Calculated properties

| Formula | Symmetry | Theory | Remark | Result |
|---|---|---|---|---|
| CO<sub>2</sub> | P4<sub>2</sub>/mnm | rVV10 | doubtful: two programs disagree under rVV10 | unit cell volume (6 atoms) 83.75 Å³ |
| Zr<sub>3</sub>NbN<sub>3</sub> | Cmcm | r²SCAN | - | unit cell volume 371.8 Å³; number of atoms in the cell 28 |
| RuPt2Zn | P4/mmm | DFT-LDA | - | unit cell volume 55.37 Å³; number of atoms in the cell 4 |
| Nb<sub>2</sub>Ru<sub>3</sub>Mo<sub>4</sub> | P-3m1 | GGA-PBEsol | - | unit cell volume 136.8 Å³; number of formula units Z 1; volume per atom 15.20 Å³ |
| Hf2ZrSiO8 | Pmm2 | SevenNet-l3i5 (machine-learned potential) | - | unit cell volume (Z = 1) 130.0 Å³ |
| Ti<sub>4</sub>Hf<sub>2</sub>Ir<sub>4</sub>Co<sub>2</sub>AlGa<sub>3</sub> | Fmm2 | HSE | doubtful: it relaxed to a cell whose proportions differ from the given one's by over 8% | unit cell volume 943.9 Å³; number of atoms in the cell 64; volume per atom 14.75 Å³ |
| InB<sub>2</sub>N<sub>3</sub> | Cm | PET-OMAD-S (machine-learned potential) | - | unit cell volume 127.8 Å³; number of atoms in the cell 12; volume per atom 10.65 Å³ |
| CaAg<sub>2</sub>In | Fm-3m | r²SCAN | - | unit cell volume (Z = 4) 343.5 Å³ |